First-principles data

Calculations on intermetallic Sc₂ZrZn (P4/mmm) with rev-vdW-DF2 (remark: without LO-TO splitting) yield a highest Γ-point phonon frequency of 201 cm⁻¹.
Calculations on the potassium indium chloride KInCl₂ (R3̄m) with PBEsol (remark: without LO-TO splitting) yield a highest Γ-point phonon frequency of 210 cm⁻¹.